Calculated properties

Compound & Space group & Functional & Result \\
\hline
TlCuTe₂ & I-42d, tetragonal & r²SCAN & volume of the unit cell 503.4 Å³; number of formula units Z 4 \\
K₂HgCl₄ & C2/m, monoclinic & PET-OMAD-S (machine-learned potential) & cell volume (14 atoms) 399.6 Å³ \\
orthorhombic Ag₂SO₄ & Fddd, orthorhombic & GGA-PBEsol & unit cell volume 754.6 Å³; number of atoms in the cell 56 \\
K₂NiCl₅ & I4mm, tetragonal & r²SCAN & conventional cell volume 437.8 Å³; number of atoms in the cell 16; volume per atom 27.37 Å³ \\
Cd₂SSe & Pmn2₁, orthorhombic & Stillinger-Weber (force field) & unit cell volume 209.8 Å³; number of formula units Z 2 \\
Cd₃ZnSe₄ & Pc, monoclinic & GGA-PBEsol & unit cell volume 426.6 Å³; number of formula units Z 2 \\
Ni₂PdF₆ & P-31m, trigonal & r2SCAN+rVV10 & volume of the unit cell (9 atoms) 105.6 Å³ \\
TaV2Rh & Ama2 & r²SCAN & cell volume (16 atoms) 234.2 Å³; volume per atom 14.64 Å³ \\
ZnSnF4 & C2/c & r²SCAN & conventional cell volume (Z = 4) 410.9 Å³ \\
RhCoPd₂ & C2/m, monoclinic & GGA-PBE & unit cell volume (8 atoms) 113.2 Å³ \\
Nb₁₂VAl₃ & Pmmm, orthorhombic & r²SCAN & unit cell volume (16 atoms) 277.8 Å³ \\
LuNiPd₃In & R3m, rhombohedral & PET-OMat-S (machine-learned potential) & volume of the conventional unit cell (hexagonal axes) 307.0 Å³; number of formula units Z 3 \\
Na₃Ca₂Cl₇ & I4/mmm, tetragonal & GGA-PBEsol & volume of the unit cell 684.3 Å³; number of formula units Z 2 \\
MgMn2F6 & R-3 & r²SCAN & unit cell volume (hexagonal axes) 403.0 Å³; number of atoms in the cell 27; volume per atom 14.93 Å³ \\
AsF₅ & I4/m, tetragonal & SevenNet-l3i5+D3(BJ) (machine-learned potential) & unit cell volume 168.0 Å³; number of atoms in the cell 12; volume per atom 14.00 Å³ \\
SrRuRhAs2 & I-4m2 & optB88-vdW & volume of the conventional unit cell (Z = 2) 202.3 Å³ \\
Fe3Pd & P4/nmm & r²SCAN & unit-cell volume 101.6 Å³; number of atoms in the cell 8 \\
Pd₅Zn & C2/m, monoclinic & r2SCAN+SOC & unit-cell volume 175.9 Å³; number of atoms in the cell 12 \\
NbRu₄Zn₂Ge & P4/mmm, tetragonal & HSE & unit cell volume 110.4 Å³; number of formula units Z 1 \\
ordered SnS₀.₅Se₀.₂₅Te₀.₂₅ & C2/m, monoclinic & DFT-LDA & cell volume V (16 atoms) 414.2 Å³ \\
Ba2GaSe4 & P21/c & r2SCAN-L & unit cell volume (Z = 8) 1732 Å³ \\
PdCu & R-3m, rhombohedral & MS-B86bl & conventional cell volume (hexagonal axes) 78.79 Å³; number of atoms in the cell 6; volume per atom 13.13 Å³ \\
MgTa2B6 & P6/mmm & DFT-LDA & cell volume V (9 atoms) 79.23 Å³ \\
Ir₅Bi & P4/nmm, tetragonal & r²SCAN & unit cell volume (Z = 10) 1056 Å³ \\